Simulation summary

1. V4Mo4Cr in I4/mmm: r²SCAN volume of the unit cell (Z = 2) 254.2 Å³
2. HfPbO4 in Pmmm: PET-OMat-S (machine-learned potential) volume of the unit cell (12 atoms) 163.9 Å³
3. CdZn4Te5 in I-4m2: PBE volume of the unit cell 616.0 Å³, number of formula units Z 2, volume per atom 30.80 Å³
4. Gd2O2Se in P-3m1: PBE volume of the unit cell (Z = 1) 91.37 Å³
5. WNbO4 in Cmmm: PBEsol volume of the unit cell (12 atoms) 135.6 Å³
6. MoVS4 in P-3m1: PBE+D3(BJ) volume of the unit cell 202.2 Å³, number of formula units Z 2, volume per atom 16.85 Å³
7. rock-salt CsCl: vdW-DF2 volume of the unit cell (Z = 4) 334.0 Å³, volume per atom 41.74 Å³
8. Ti4Pd2N in Fd-3m: r²SCAN volume of the unit cell (112 atoms) 1583 Å³
9. Ta2Li in P21/m: HSE06 volume of the unit cell 108.0 Å³, number of atoms in the cell 6
10. MnFePdNi5 in Amm2: MACE-MPA-0 (machine-learned potential) volume of the unit cell 191.4 Å³, number of atoms in the cell 16
11. NbO2 in I41/amd: r²SCAN volume of the unit cell (12 atoms) 141.8 Å³
12. Pb3ZnP5O9N5 in P1: r²SCAN volume of the unit cell (23 atoms) 286.1 Å³